Computed values

Q: What does PET-MAD-S 1.6 (machine-learned potential) give for Ag2CdSnS2Se2 (Aem2)?
A: The conventional cell volume is 849.9 Å³, the number of atoms in the cell is 32 and the volume per atom is 26.56 Å³.

Q: What does DFT-PBEsol give for LiNiBC (P4/nmm)?
A: The conventional cell volume is 85.80 Å³ and the number of atoms in the cell is 8.